Cs2LiCdF6 (space group Fm-3m) was studied in PBEsol, where its volume of the conventional unit cell equals 644.7 Å³ and its number of formula units Z equals 4. Within PET-OMat-S (machine-learned potential), monoclinic Nb$_4$Pt (space group C2/m) is found to have a volume of the conventional unit cell of 175.9 Å³, a number of atoms in the cell of 10 and a volume per atom of 17.59 Å³. Within r2SCAN, Hf3Mn (space group Cmcm) is found to have a conventional cell volume (16 atoms) of 324.5 Å³. monoclinic Co$_2$MnSiO$_6$ (space group P2/c) was studied in r2SCAN+U, where its unit-cell volume equals 424.0 Å³, its number of atoms in the cell equals 40 and its volume per atom equals 10.60 Å³. Within r2SCAN, orthorhombic PdTeSe (space group Pmn2$_1$) is found to have a cell volume V (Z = 2) of 140.3 Å³. Within PET-OMat-S (machine-learned potential), orthorhombic Ni$_2$CuIn (space group Pmmn) is found to have a unit cell volume (Z = 2) of 106.6 Å³. CuSnBi (space group F-43m) was studied in MACE-MPA-0 (machine-learned potential), where its conventional cell volume (12 atoms) equals 301.7 Å³. Within WC, β-brass (CuZn) is found to have a unit-cell volume of 24.81 Å³, a number of formula units Z of 1 and a volume per atom of 12.40 Å³.